Formula, Symmetry, Theory, Result
K3Eu(PO4)2, P21/m, DFT (r2SCAN), E_above_hull 0.0 meV atom⁻¹; crystal binding energy relative to isolated atoms 5.14 eV atom⁻¹; volumetric mass density 3.84 g/cm3
Sr3IO6, R-3, DFT (r2SCAN), E_above_hull 96 meV atom⁻¹; crystal binding energy relative to isolated atoms 4.48 eV atom⁻¹; volumetric mass density 4.82 g/cm3; SOC-corrected formation energy -2.108 eV atom⁻¹
In3SBr7, P3m1, r2SCAN+rVV10, E_above_hull 12 meV atom⁻¹; crystal binding energy relative to isolated atoms 2.90 eV atom⁻¹; volumetric mass density 4.86 g/cm3
TlAgMn2Br6, C2/c, r2SCAN+U+rVV10, E_above_hull 104 meV atom⁻¹; volumetric mass density 4.72 g/cm3; SOC-corrected formation energy -0.920 eV atom⁻¹
Ba8As3PI4, R-3m, r2SCAN+rVV10, E_above_hull 1 meV atom⁻¹; crystal binding energy relative to isolated atoms 4.02 eV atom⁻¹; volumetric mass density 4.72 g/cm3; SOC-corrected formation energy -1.738 eV atom⁻¹
CsH2Br3, C2/c, r2SCAN+rVV10, E_above_hull 0.0 meV atom⁻¹; crystal binding energy relative to isolated atoms 2.55 eV atom⁻¹; volumetric mass density 3.82 g/cm3
Zr3SiO8, I-42m, DFT (r2SCAN), E_above_hull 47 meV atom⁻¹; crystal binding energy relative to isolated atoms 7.24 eV atom⁻¹; volumetric mass density 5.53 g/cm3
NbH10C4OS2Cl3, P1, r2SCAN+rVV10, E_above_hull 48 meV atom⁻¹; crystal binding energy relative to isolated atoms 4.11 eV atom⁻¹; volumetric mass density 2.05 g/cm3
Rb2AgSrCl5, Cmc21, r2SCAN+rVV10, E_above_hull 22 meV atom⁻¹; crystal binding energy relative to isolated atoms 3.62 eV atom⁻¹; volumetric mass density 3.43 g/cm3
Cs2Y2UTe6, C2/m, r2SCAN+rVV10, E_above_hull 25 meV atom⁻¹; crystal binding energy relative to isolated atoms 4.32 eV atom⁻¹; volumetric mass density 5.23 g/cm3; SOC-corrected formation energy -1.475 eV atom⁻¹
C14H10ClN3S2, P21, r2SCAN+rVV10, E_above_hull 318 meV atom⁻¹; crystal binding energy relative to isolated atoms 5.04 eV atom⁻¹; volumetric mass density 1.59 g/cm3
ludwigite-type MgFe2O2(BO3), -, r2SCAN+U, E_above_hull 0.0 meV atom⁻¹; volumetric mass density 4.28 g/cm3
AgHf2(PO4)3, R-3c, DFT (r2SCAN), E_above_hull 0.0 meV atom⁻¹; crystal binding energy relative to isolated atoms 6.11 eV atom⁻¹; volumetric mass density 4.87 g/cm3; SOC-corrected formation energy -2.778 eV atom⁻¹
Rb2RaO2, P21/c, r2SCAN+rVV10, E_above_hull 42 meV atom⁻¹; crystal binding energy relative to isolated atoms 3.48 eV atom⁻¹; volumetric mass density 5.51 g/cm3; SOC-corrected formation energy -1.679 eV atom⁻¹
Ag5SbS4Cl2, Amm2, DFT (r2SCAN), E_above_hull 7 meV atom⁻¹; crystal binding energy relative to isolated atoms 2.95 eV atom⁻¹; volumetric mass density 5.16 g/cm3; SOC-corrected formation energy -0.335 eV atom⁻¹
FrBe2F5, C2, DFT (r2SCAN), E_above_hull 10 meV atom⁻¹; volumetric mass density 4.28 g/cm3; SOC-corrected formation energy -3.417 eV atom⁻¹